Task: estimate the DFT-r2SCAN result for TbCu4Au (F-43m).
Answer: volume 15 Å^3/atom

Q: What does DFT-PBEsol give for TaSr₂NO₃ (Immm) (6 GPa)?
A: The volume is 14 Å^3/atom.

Q: What does r2SCAN+rVV10 give for TiScSbO₆ (P6₃22)?
A: The volume is 12 Å^3/atom.

Q: What does DFT-r2SCAN give for Mn2Co3Ga (Cmmm)?
A: The volume is 12 Å^3/atom.

Task: estimate the r2SCAN+D4 result for B₂OS₂ (P3̄m1).
Answer: volume 13 Å^3/atom

Q: What does LAK give for Ag₂GeSTe₂ (Cmc2₁) (uniaxial strain ∥ [100]: +1.6%)?
A: The volume is 30 Å^3/atom.

Task: estimate the DFT-r2SCAN result for Ru₂Sr₄O₉ (P321).
Answer: volume 15 Å^3/atom

Q: What does DFT-r2SCAN give for NbInSrO₅ (C2/c)?
A: The volume is 15 Å^3/atom.

Task: estimate the optB86b-vdW result for AgCuZrMg (F4̄3m).
Answer: volume 17 Å^3/atom

Q: What does r2SCAN+rVV10 give for C7H8BiBr3Te (P21/c)?
A: The volume is 16 Å^3/atom.